First-principles data

Cu2Rh5Fe (I4/mmm, #139); r2SCAN; logarithmic derivative of the magnetic moment with respect to volume 0.80; bulk modulus −V(∂P/∂V) 224 GPa
Mn4Sr3Ge4 (I-43m, #217); r2SCAN; logarithmic derivative of the magnetic moment with respect to volume 0.52; bulk modulus −V(∂P/∂V) 52.0 GPa